Computed values

Calculations on Ni in Fm-3m with rev-vdW-DF2 yield a volume of the unit cell of 42.60 Å³ and a number of atoms in the cell of 4.
With rigid-ion Morse (force field), we obtain for ZrGeO4 in P-4m2 a volume of the unit cell of 65.35 Å³ and a number of formula units Z of 1.
Calculations on WMo2Al in P42/mmc with hybrid DFT (HSE06) yield a volume of the unit cell (8 atoms) of 120.2 Å³.
With rVV10, we obtain for LiOH in P4/nmm a volume of the unit cell of 52.86 Å³ and a number of formula units Z of 2.
With DFT (PBE), we obtain for TaNbC2 in R-3m a volume of the unit cell (hexagonal axes) of 135.0 Å³ and a number of formula units Z of 3.
Calculations on GeSnSSe in R3m with DFT (LDA) yield a volume of the unit cell (hexagonal axes) of 268.0 Å³, a number of formula units Z of 3 and a volume per atom of 22.34 Å³.
Calculations on double perovskite Sr2YbNbO6 with DFT (PBE) yield a volume of the unit cell (Z = 2) of 283.2 Å³.
With DFT (r2SCAN), we obtain for Ag2Te in Cmcm a volume of the unit cell of 320.6 Å³ and a number of atoms in the cell of 12.